We ran hybrid DFT (HSE06) on GaSi2As (space group I-42d) and found that its net magnetic moment is 0.00 μB per atom.
When Ir11Sc4B5 (space group P4/m, #83) is calculated with DFT (PBE), the density is 14.33 g/cm³, the energy above competing phases is 37 meV/atom, the cohesive energy is 7.09 eV/atom and the states at Fermi level is 0.60 per eV per atom.
We ran DFT (r2SCAN) on Ti3Li4O8 (space group P2, #3) and found that its density is 3.57 g/cm³, its energy above competing phases is 19 meV/atom and its cohesive energy is 5.82 eV/atom.
We ran DFT (PBEsol) on MoNbSiC (space group P-6m2, #187) and found that its lowest optical phonon at the zone centre (negative if imaginary) is 107.8 cm⁻¹, its resistivity from phonons at 300 K (in the basal plane) is 38.54 μΩ cm, its resistivity from phonons at 300 K (along c) is 37.83 μΩ cm, its electron-phonon coupling constant λ is 0.831 and its electrons' mean free path at 300 K is 3.607 nm.